Calculated properties

CuAgP2N4 (I-4) was studied in PBEsol, where its unit cell volume equals 163.4 Å³ and its number of formula units Z equals 2.
Within PBEsol, Ca2Rh3Cu (R-3m) is found to have a volume of the conventional unit cell (hexagonal axes, Z = 3) of 304.0 Å³.
Within PBEsol, Li2Sc3O5 (C2/m) is found to have a unit-cell volume (Z = 2) of 199.4 Å³ and a volume per atom of 9.970 Å³.
Within LDA, MgCd3Te4 (Pmm2) is found to have a cell volume V of 267.6 Å³ and a number of formula units Z of 1.
Within r2SCAN+rVV10, RbAuI3 (C2/m) is found to have a cell volume V (20 atoms) of 794.8 Å³.
Within r2SCAN, Li2IrO3 (C2/c) is found to have a unit-cell volume of 424.8 Å³ and a number of atoms in the cell of 48.
Within r2SCAN+rVV10, CoTaO4 (P21/c) is found to have a conventional cell volume (12 atoms) of 122.3 Å³.
Within r2SCAN, Bi5As4Te (Immm) is found to have a cell volume of 568.1 Å³ and a number of formula units Z of 2.
Within r2SCAN, zinc-blende SnC is found to have a unit cell volume of 128.9 Å³ and a number of atoms in the cell of 8.
Within r2SCAN, FeRhCo2 (P4/mmm) is found to have a conventional cell volume of 48.72 Å³ and a number of atoms in the cell of 4.
HfRh4Ag2Si (P4/mmm) was studied in optB88-vdW, where its cell volume (8 atoms) equals 122.4 Å³.
Fr2Hg3Cl8 (Cm) was studied in r2SCAN+rVV10, where its volume of the unit cell equals 820.3 Å³ and its number of formula units Z equals 2.